Sr₅Te₄S [I4/mmm]
functional: r2SCAN + spin-orbit coupling
Seebeck coefficient S (undoped, DOS scattering, 900 K): -173 μV K⁻¹

Nb₂S₉ [P1̄]
functional: r2SCAN + spin-orbit coupling
remark: The undoped crystal's own electrons and holes change the coefficient by 10 μV/K or more up to 10¹⁸ per cm³ at 900 K, and the second set's often at heavier doping and lower temperature too. Those values hang on the gap, and on giving electrons and holes the same relaxation time. r2SCAN usually makes a gap too narrow. HSE06 gives these bands a gap of 2.04 eV
Seebeck coefficient S (undoped, DOS scattering, 600 K): -439 μV K⁻¹
Seebeck coefficient S (undoped, DOS scattering, 900 K): -294 μV K⁻¹

Sr₂Mg₂P₃ [C2/m]
functional: r2SCAN + spin-orbit coupling
remark: The undoped crystal's own electrons and holes change the coefficient by 10 μV/K or more up to 10¹⁹ per cm³ at 900 K, and the second set's often at heavier doping and lower temperature too. Those values hang on the gap, and on giving electrons and holes the same relaxation time. r2SCAN usually makes a gap too narrow. HSE06 gives these bands a gap of 1.10 eV
Seebeck coefficient S (undoped, DOS scattering, 600 K): -123 μV K⁻¹
Seebeck coefficient S (undoped, DOS scattering, 900 K): -54 μV K⁻¹

CdInAsS [R3m]
functional: HSE06 + spin-orbit coupling
Seebeck coefficient S (undoped, DOS scattering, 600 K): -669 μV K⁻¹
Seebeck coefficient S (undoped, DOS scattering, 900 K): -450 μV K⁻¹

hexagonal Na3Bi [P63/mmc]
functional: HSE06 + spin-orbit coupling
Seebeck coefficient S (undoped, DOS scattering, 600 K): -90 μV K⁻¹
Seebeck coefficient S (undoped, DOS scattering, 900 K): -74 μV K⁻¹

KC₃O₄N₃ [C2/m]
functional: r2SCAN + spin-orbit coupling
remark: The undoped crystal's own electrons and holes change the coefficient by 10 μV/K or more up to 10¹⁸ per cm³ at 900 K, and the second set's often at heavier doping and lower temperature too. Those values hang on the gap, and on giving electrons and holes the same relaxation time. r2SCAN usually makes a gap too narrow. HSE06 gives these bands a gap of 1.61 eV
Seebeck coefficient S (undoped, DOS scattering, 600 K): 482 μV K⁻¹
Seebeck coefficient S (undoped, DOS scattering, 900 K): 338 μV K⁻¹

BaSrSn [Pnma]
functional: r2SCAN + spin-orbit coupling
remark: The undoped crystal's own electrons and holes change the coefficient by 10 μV/K or more up to 10¹⁹ per cm³ at 600 K and up to 10²⁰ at 900 K, and the second set's often at heavier doping and lower temperature too. Those values, of which some even have their sign reversed, hang on the gap, and on giving electrons and holes the same relaxation time. r2SCAN usually makes a gap too narrow. HSE06 gives these bands a gap of 0.33 eV
Seebeck coefficient S (undoped, DOS scattering, 300 K): -316 μV K⁻¹
Seebeck coefficient S (undoped, DOS scattering, 600 K): -134 μV K⁻¹
Seebeck coefficient S (undoped, DOS scattering, 900 K): -76 μV K⁻¹

Si₂Se [Cmcm]
functional: HSE06 + spin-orbit coupling
Seebeck coefficient S (undoped, DOS scattering, 300 K): 236 μV K⁻¹
Seebeck coefficient S (undoped, DOS scattering, 600 K): 33 μV K⁻¹
Seebeck coefficient S (undoped, DOS scattering, 900 K): -25 μV K⁻¹

Hf₂Pt₂AlSb [I4̄2d]
functional: r2SCAN + spin-orbit coupling
remark: The undoped crystal's own electrons and holes change the coefficient by 10 μV/K or more up to 10¹⁸ per cm³ at 900 K, and the second set's often at heavier doping and lower temperature too. Those values hang on the gap, and on giving electrons and holes the same relaxation time. HSE06 gives these bands a gap of 1.24 eV
Seebeck coefficient S (undoped, DOS scattering, 600 K): -470 μV K⁻¹
Seebeck coefficient S (undoped, DOS scattering, 900 K): -296 μV K⁻¹

Ba2CaPd3O6 [Fmmm]
functional: r2SCAN + spin-orbit coupling
Seebeck coefficient S (undoped, DOS scattering, 900 K): 64 μV K⁻¹

GeIr₂Se₅ [P2/m]
functional: r2SCAN + spin-orbit coupling
remark: The undoped crystal's own electrons and holes change the coefficient by 10 μV/K or more up to 10¹⁸ per cm³ at 600 K and up to 10¹⁹ at 900 K, and the second set's often at heavier doping and lower temperature too. Those values, of which some even have their sign reversed, hang on the gap, and on giving electrons and holes the same relaxation time. r2SCAN usually makes a gap too narrow. HSE06 gives these bands a gap of 1.30 eV
Seebeck coefficient S (undoped, DOS scattering, 600 K): -660 μV K⁻¹
Seebeck coefficient S (undoped, DOS scattering, 900 K): -446 μV K⁻¹

SrCu₂O₄ [I4₁/a]
functional: r2SCAN + spin-orbit coupling
remark: The undoped crystal's own electrons and holes change the coefficient by 10 μV/K or more up to 10¹⁸ per cm³ at 600 K and up to 10¹⁹ at 900 K, and the second set's often at heavier doping and lower temperature too. Those values, of which some even have their sign reversed, hang on the gap, and on giving electrons and holes the same relaxation time. r2SCAN usually makes a gap too narrow. HSE06 gives these bands a gap of 2.30 eV; The holes are so heavy that they may hop rather than move in bands, which the calculation assumes
Seebeck coefficient S (undoped, DOS scattering, 600 K): -676 μV K⁻¹
Seebeck coefficient S (undoped, DOS scattering, 900 K): -425 μV K⁻¹

β-arsenic tritelluride [R3̄m]
functional: HSE06 + spin-orbit coupling
Seebeck coefficient S (undoped, DOS scattering, 300 K): -435 μV K⁻¹
Seebeck coefficient S (undoped, DOS scattering, 600 K): -209 μV K⁻¹
Seebeck coefficient S (undoped, DOS scattering, 900 K): -139 μV K⁻¹

Zn₂Sn₂SbAs₃ [C2]
functional: HSE06 + spin-orbit coupling
Seebeck coefficient S (undoped, DOS scattering, 300 K): -780 μV K⁻¹
Seebeck coefficient S (undoped, DOS scattering, 600 K): -388 μV K⁻¹
Seebeck coefficient S (undoped, DOS scattering, 900 K): -255 μV K⁻¹

Ba₃Sn₂ [P4₃2₁2]
functional: r2SCAN + spin-orbit coupling
remark: The undoped crystal's own electrons and holes change the coefficient by 10 μV/K or more up to 10¹⁹ per cm³ at 600 K and up to 10²⁰ at 900 K, and the second set's often at heavier doping and lower temperature too. Those values, of which some even have their sign reversed, hang on the gap, and on giving electrons and holes the same relaxation time. r2SCAN usually makes a gap too narrow. HSE06 gives these bands a gap of 0.71 eV
Seebeck coefficient S (undoped, DOS scattering, 300 K): -616 μV K⁻¹
Seebeck coefficient S (undoped, DOS scattering, 600 K): -328 μV K⁻¹
Seebeck coefficient S (undoped, DOS scattering, 900 K): -203 μV K⁻¹

PtSiS [Pca21]
functional: r2SCAN + spin-orbit coupling
Seebeck coefficient S (undoped, DOS scattering, 900 K): -668 μV K⁻¹